First-principles data

La$_{2}$SrBaI$_{10}$ (C2) by DFT-PBEsol => mean electron mass 1.06 electron masses
Y$_{2}$Ca$_{3}$Si$_{3}$O$_{12}$ (Ia-3d) by DFT-r2SCAN => mean electron mass 0.70 electron masses
Ti$_{2}$Nd$_{2}$O$_{7}$ (P2$_{1}$) by DFT-r2SCAN => mean electron mass 2.40 electron masses
Cd$_{2}$Ca$_{2}$KSb$_{3}$ (Pnma) by r2SCAN+rVV10 => mean electron mass 0.26 electron masses
AlGa$_{2}$P$_{3}$ (Cm), at 3 GPa by PBEsol+D3 (remark: doubtful) => mean electron mass 0.28 electron masses
alpha-PbO2-type MgH$_{2}$, +1.6% uniaxial strain along [010] by vdW-DF-cx => mean electron mass 0.51 electron masses
Pb$_{4}$GeSe$_{3}$Te$_{2}$ (R-3m) by DFT (LDA) (remark: doubtful: the gap is so narrow that the bands may be inverted) => mean electron mass 0.10 electron masses
TaRb$_{3}$Te$_{2}$Po$_{2}$ (Fmm2) by WC => mean electron mass 0.82 electron masses
C$_{8}$H$_{12}$O$_{4}$ (P-1) by rVV10 (remark: doubtful) => mean electron mass 4.95 electron masses
β-TaLi$_{3}$O$_{4}$ (C2/c) by DFT-r2SCAN => mean electron mass 2.40 electron masses
Al$_{2}$B$_{3}$P$_{4}$Sb (R3m) by DFT-PBEsol => mean electron mass 0.40 electron masses
Li2MnCl6 (P21/c) by r2SCAN+U => mean electron mass 7.10 electron masses
CuSrRbF$_{6}$ (Imma) by DFT-r2SCAN => mean electron mass 5.80 electron masses
Hf$_{2}$La$_{2}$O$_{5}$S$_{2}$ (I4/mmm) by DFT-r2SCAN => mean electron mass 0.71 electron masses
Cu$_{2}$CsSbCl$_{6}$ (R-3) by r2SCAN+rVV10 => mean electron mass 0.88 electron masses
CaBaPBr (R-3m) by DFT-HSE06 => mean electron mass 0.66 electron masses
Ga$_{2}$MgS$_{3}$Se (P1) by r2SCAN+rVV10 => mean electron mass 0.27 electron masses
MnYBaS$_{4}$ (P-1) by DFT-r2SCAN => mean electron mass 1.70 electron masses
KLiUTe3 (Cmcm) by r2SCAN+rVV10 => mean electron mass 6.10 electron masses
AgBC$_{4}$N$_{4}$ (P-43m) by PBEsol+D3(BJ) => mean electron mass 2.70 electron masses
HgCd$_{3}$STe$_{3}$ (R3m) by DFT-r2SCAN (remark: doubtful: the gap is so narrow that the bands may be inverted) => mean electron mass 0.04 electron masses
Ba2LaInTe5 (Cmc21) by r2SCAN+rVV10 => mean electron mass 0.25 electron masses
ZnCa$_{2}$O$_{2}$Br$_{2}$ (I4/mmm) by r2SCAN+rVV10 => mean electron mass 0.76 electron masses
NaHSe (C2/m) by optB88-vdW => mean electron mass 0.34 electron masses